Computed values

| compound | space group | method | result |
|---|---|---|---|
| Tl3Ac2Br15 | R32 | r²SCAN+rVV10 | volume of the unit cell (hexagonal axes, Z = 3) 3803 Å³ |
| MgZnSiO4 | Imma, No. 74 | PET-OMat-S+D3(BJ) (machine-learned potential) | volume of the unit cell 272.7 Å³; number of atoms in the cell 28 |
| rhenium tetrachloride | Cmce, No. 64 | r²SCAN+rVV10 | volume of the unit cell 456.8 Å³; number of atoms in the cell 20 |
| Ca2ZnO3 | P-3m1, No. 164 | MACE-MPA-0 (machine-learned potential) | volume of the unit cell 76.10 Å³; number of formula units Z 1; volume per atom 12.68 Å³ |
| TaTiS3Te | P3m1, No. 156 | optB88-vdW | volume of the unit cell 129.4 Å³; number of formula units Z 1; volume per atom 21.56 Å³ |
| MgNiH3 | Pm-3m, No. 221 | r2SCAN meta-GGA | volume of the unit cell (5 atoms) 36.22 Å³ |
| Al2In2N2PAs | Pmm2, No. 25 | r2SCAN meta-GGA | volume of the unit cell 142.1 Å³; number of formula units Z 1 |
| BaCa2S3 | Immm, No. 71 | MACE-MPA-0 (machine-learned potential) | volume of the unit cell (12 atoms) 323.8 Å³; volume per atom 26.98 Å³ |